Calculated properties

Q: What does DFT (PBEsol) give for α-magnesium antimonide?
A: The conventional cell volume (5 atoms) is 129.1 Å³ and the volume per atom is 25.81 Å³.

Task: estimate the DFT (r2SCAN) result for In2PSb (space group P3m1, trigonal).
Answer: cell volume 363.9 Å³, number of atoms in the cell 12 and volume per atom 30.32 Å³

Task: estimate the BEEF-vdW result for HfNiSi2 (space group Pmn21).
Answer: volume of the conventional unit cell (Z = 2) 113.7 Å³

Task: estimate the DFT (r2SCAN) result for Hf2Ti3MoN6 (space group P-3m1).
Answer: conventional cell volume (Z = 1) 123.8 Å³ and volume per atom 10.31 Å³

Task: estimate the r2SCAN+rVV10 result for 1T-SnSe2 (space group P-3m1).
Answer: unit-cell volume 79.22 Å³ and number of atoms in the cell 3

Task: estimate the PET-OMat-S (machine-learned potential) result for MgZn2Te3 (space group Cmc21).
Answer: conventional cell volume (Z = 4) 749.3 Å³

Q: What does DFT (r2SCAN) give for Ba3Ca2Si2N6 (space group C2/c, monoclinic)?
A: The conventional cell volume is 894.9 Å³ and the number of atoms in the cell is 52.

Q: What does DFT (r2SCAN) give for tricalcium aluminate (space group R-3, rhombohedral)?
A: The unit cell volume (hexagonal axes) is 2697 Å³ and the number of atoms in the cell is 198.

Q: What does DFT (r2SCAN) give for copper iron selenide (Cu2FeSe4) (space group Imma, orthorhombic)?
A: The volume of the unit cell (Z = 4) is 553.0 Å³.

Task: estimate the DFT (PBEsol) result for intermetallic Sc3Ir2Sn3 (space group P-62m, hexagonal).
Answer: unit cell volume (Z = 1) 154.4 Å³ and volume per atom 19.30 Å³

Q: What does DFT (r2SCAN) give for fluorite-type Al2Cu (space group Fm-3m)?
A: The conventional cell volume (12 atoms) is 189.3 Å³ and the volume per atom is 15.78 Å³.

Q: What does PET-OMAD-S (machine-learned potential) give for gold copper vanadium selenide (AuCu2VSe4) (space group P-42m, tetragonal)?
A: The cell volume is 181.5 Å³, the number of formula units Z is 1 and the volume per atom is 22.68 Å³.

Task: estimate the DFT (PBEsol) result for Zr2CoSi2 (space group Immm).
Answer: unit cell volume (Z = 2) 155.2 Å³

Q: What does PET-OMAD-S (machine-learned potential) give for W2MoS6O3 (space group Cmmm, orthorhombic)?
A: The conventional cell volume (24 atoms) is 540.3 Å³ and the volume per atom is 22.51 Å³.

Q: What does MACE-MPA-0 (machine-learned potential) give for tin silicide (Sn9Si7) (space group P3m1, trigonal)?
A: The cell volume (16 atoms) is 454.3 Å³.

Task: estimate the DFT-LDA result for magnesium zinc oxide (Mg3ZnO4) (space group Cm, monoclinic).
Answer: volume of the unit cell 186.8 Å³ and number of formula units Z 2